Simulation summary

* HfRhAu2 (P4/mmm): BEEF-vdW elastic tensor component C13 141.5 GPa, elastic tensor component C33 196.3 GPa, elastic tensor component C44 61.08 GPa, Poisson's ratio (Voigt–Reuss–Hill average) 0.380, polycrystalline P-wave velocity 3.693 km s⁻¹, transverse wave speed c_T in a polycrystalline solid 1.626 km s⁻¹
* Cr1 Mg3 O6 (R3): DFT (r2SCAN) elastic tensor component C13 70.56 GPa, elastic tensor component C33 232.1 GPa, elastic tensor component C44 44.34 GPa, Poisson's ratio (Voigt–Reuss–Hill average) 0.304, polycrystalline P-wave velocity 7.657 km s⁻¹, transverse wave speed c_T in a polycrystalline solid 4.064 km s⁻¹